First-principles data

crystal	space group	method	result
YInSn₂Cl₈	#2	r2SCAN+rVV10	dNN(Sn–Cl) 2.53 Å; dNN(Y–Cl) 2.62 Å; dNN(In–Cl) 3.09 Å
NaMoF6	C2/m	r2SCAN+U	dNN(Mo–F) 1.88 Å; dNN(Na–F) 2.25 Å